We ran r2SCAN meta-GGA on Sc4Ru3Ga (R-3m) and found that its density of states at the Fermi level is 0.49 per eV per atom.

When PdPt3Cu2 (P-3m1) is calculated with r2SCAN meta-GGA, the density of states at the Fermi level is 0.78 per eV per atom.

When Sc3ZnAl3 (Imm2) is calculated with r2SCAN meta-GGA, the density of states at the Fermi level is 0.61 per eV per atom.

When La10Ge3Sb3 (P-62m) is calculated with r2SCAN meta-GGA, the density of states at the Fermi level is 0.71 per eV per atom.

We ran r2SCAN meta-GGA on Ni2Pt (I4_1/amd) and found that its density of states at the Fermi level is 1.20 per eV per atom.

When ScSnO2 (R-3m) is calculated with r2SCAN meta-GGA, the density of states at the Fermi level is 0.10 per eV per atom.

When VRuIrAl (F-43m) is calculated with r2SCAN meta-GGA, the density of states at the Fermi level is 0.64 per eV per atom.

When Tl3Mn2Se4 (C2/c) is calculated with r2SCAN+rVV10, the density of states at the Fermi level is 0.24 per eV per atom.

When Zr4CoAg (P4/mmm) is calculated with r2SCAN meta-GGA, the density of states at the Fermi level is 0.50 per eV per atom.

We ran r2SCAN meta-GGA on BaFe3Ge2 (P63/mmc) and found that its density of states at the Fermi level is 0.65 per eV per atom.

When V2NiAl (P4/mmm) is calculated with r2SCAN meta-GGA, the density of states at the Fermi level is 1.00 per eV per atom.

We ran r2SCAN meta-GGA on Y2BiO5 (P21/c) and found that its density of states at the Fermi level is 0.063 per eV per atom.